formula  space group  system  method  remark  formation energy ΔE_f with the Fermi level at the center of the bandgap [eV]
ordered Ba0.5Sr0.5CuSeF  P4mm  vacant barium site, growth conditions most conducive to defect formation  r2SCAN with HSE06 band edges  further charges may be stable  -0.36
inverse spinel dizinc stannate  P4122  nitrogen at the oxygen position, 8d site (0.26, 0.48, 0.99), growth conditions most favorable to the defect  r2SCAN with HSE06 band edges  -  2.80
O3SrZn2  Immm  praseodymium at the strontium position, growth conditions most conducive to defect formation  r2SCAN with HSE06 band edges  -  -0.19
Ca2O8Pt3  R-3m  native calcium interstitial, assuming phase equilibrium with the bulk decomposition products  r2SCAN with HSE06 band edges  further charges may be stable  4.19
β-dimagnesium silicide  -  native silicon interstitial, growth conditions most conducive to defect formation  r2SCAN with HSE06 band edges  further charges may be stable  2.27
Cd4Te2SeS  I-42m  N on S's site, in the growth that favours it most  r2SCAN+rVV10 with HSE06 band edges  -  2.74
BaPtCl6 (barium hexachloroplatinate(IV))  C2/c  vacant chlorine site, 8f position, fractional coordinates 0.02, 0.19, 0.95, with the compound's decomposition products as reservoirs  r2SCAN+rVV10 with HSE06 band edges  -  1.00
Bi3GaS6  Cmc21  N on S's site, site 8b at 0.16 0.24 0.78, in the growth that favours it most  r2SCAN+rVV10 with HSE06 band edges  -  2.72
RbCdCl3 (rubidium cadmium trichloride)  Pnma  lithium at the cadmium position, growth conditions most conducive to defect formation  r2SCAN+rVV10 with HSE06 band edges  -  0.32
KP3Si2  C2/c  arsenic at the silicon position, at (0.22, 0.44, 0.63), Wyckoff 8f, defect E_form minimized over allowed chemical potentials  r2SCAN with HSE06 band edges  -  0.86
ullmannite-type IrSbSe  -  hydrogen interstitial defect, growth conditions most conducive to defect formation  r2SCAN with HSE06 band edges  -  1.48
AgIn2PSe2  I-4m2  vacant indium site, growth conditions most conducive to defect formation  r2SCAN+rVV10 with HSE06 band edges  further charges may be stable  3.07